{"formula": "Al1 Co1 Mg1 O4", "sg": "P4_122, no. 91", "xc": "r2SCAN+U", "elastic shear modulus [GPa]": 98, "modulus of elasticity [GPa]": 253}
{"formula": "Co2 Mn1 O6 Pa1", "sg": "P1, no. 1", "xc": "r2SCAN+U", "mh* at 12° from [01−1] [m₀]": 1.2, "mh* at 11° from [1−1−1] [m₀]": 2.3, "mh* (15° from a) [m₀]": 3.7}
{"formula": "Nb1 Pt2 Zn1", "sg": "I4/mmm, no. 139", "xc": "DFT (r2SCAN)", "remark": "the magnetic order is undecided", "magnetization M [μB per atom]": 0.18}
{"formula": "Pt1 Sb1 Te4", "sg": "P2/m, no. 10", "xc": "r2SCAN+rVV10", "dNN(Pt–Te) [angstrom]": 2.72, "dNN(Sb–Te) [angstrom]": 2.99}
{"formula": "S1 Se2", "sg": "P2_1, no. 4", "case": "-1.2% equibiaxial strain in (001)", "xc": "HSE06+D3", "computed E_gap [eV]": 2.58}
{"formula": "In3 Zn11", "sg": "Immm, no. 71", "xc": "DFT (r2SCAN)", "ħω_p [eV]": 8.41, "√⟨v_F²⟩ [×10⁵ m/s]": 12.2, "ρ0 × λ [×10⁻¹⁶ Ω m²]": 8.97, "lowest Drude plasma frequency [eV]": 8.09, "maximum plasma frequency [eV]": 8.68, "ρ0λ along the best axis [×10⁻¹⁶ Ω m²]": 8.56}
{"formula": "Ti3Rh2Cu2Al", "sg": "Pmm2", "xc": "DFT-PBEsol", "formation energy from the elements [eV per atom]": -0.38}
{"formula": "Cr2 Li3 O6 Ti1", "sg": "P-1, no. 2", "xc": "r2SCAN+U", "mean Li Bader volume [Å³]": 2.9, "mean Cr Bader volume [Å³]": 7.6, "mean Ti Bader volume [Å³]": 7.7, "mean O Bader volume [Å³]": 12.6}
{"formula": "Cs3 Na1 Np2 Se6", "sg": "C2/m, no. 12", "xc": "r2SCAN+rVV10", "formation energy from the elements [eV per atom]": -1.62}
{"formula": "Ge2 Se6 Si1", "sg": "C2/c, no. 15", "xc": "r2SCAN+rVV10", "electron effective mass mn* (density of states) [m₀]": 0.80, "effective density of states in the conduction band at 300 K [per cm³]": 1.8e+19, "energy separation to the next conduction band [eV]": 0.20, "effective mass (holes) [m₀]": 1.3, "hole DOS effective mass [m₀]": 1.5, "effective DOS Nv (T = 300 K) [per cm³]": 4.6e+19}
{"formula": "Fm-3m MnSe(100) on P-4m2 InGaP2(001) [zincblende (100)]", "xc": "r2SCAN+rVV10", "W_sep [J/m²]": 1.18, "shortest nearest-neighbour distance across the interface [angstrom]": 2.54, "interface dipole [eV]": -0.49}
{"formula": "Ge2 K2 O6 Zn1", "sg": "C222_1, no. 20", "xc": "DFT (r2SCAN)", "frequency of the highest phonon mode [1/cm]": 870, "highest Γ-point LO phonon wavenumber [1/cm]": 870, "⟨ωph⟩ [1/cm]": 334, "θD (from mean phonon frequency) [K]": 641, "width of the widest forbidden frequency range between phonon bands [1/cm]": 104, "ZPE [meV/atom]": 62.2}